Computed values

Formula  Space group  Method  Remark  Result
HfCuCsS$_3$  #11  r²SCAN  -  mass density 5.27 g cm⁻³; decomposition energy (negative if stable) 10 meV per atom; E$_{coh}$ per atom 4.78 eV per atom
HfTe$_2$  #166  rev-vdW-DF2  -  mass density 7.75 g cm⁻³; decomposition energy (negative if stable) 16 meV per atom; DOS at E$_F$ 0.27 per eV per atom
Ga$_2$Al$_2$P$_2$AsSb  #25  HSE06  -  mass density 4.073 g cm⁻³; avg. NN distance r$_{NN}$ 2.434 Å; cell length a 4.022 Å; length of lattice vector b 8.057 Å; cell parameter along the c axis 5.687 Å; mean separation ⟨d⟩ between gallium and its 4 closest neighbors 2.468 Å
V$_2$B  #140  r²SCAN  -  mass density 6.00 g cm⁻³; decomposition energy (negative if stable) 55 meV per atom; E$_{coh}$ per atom 5.79 eV per atom; DOS at E$_F$ 0.58 per eV per atom
non-crystalline (ZrO$_2$)$_{0.42}$(HfO$_2$)$_{0.32}$(SiO$_2$)$_{0.26}$  -  r2SCAN+rVV10  a learned potential made the glass  ρ 5.87 g cm⁻³
Cu$_6$Ca$_2$As$_5$  #139  r²SCAN  -  mass density 6.25 g cm⁻³; decomposition energy (negative if stable) 23 meV per atom; E$_{coh}$ per atom 3.65 eV per atom; DOS at E$_F$ 0.22 per eV per atom
PaLuO$_4$  #166  r²SCAN  -  mass density 10.27 g cm⁻³; decomposition energy (negative if stable) 18 meV per atom; E$_{coh}$ per atom 7.64 eV per atom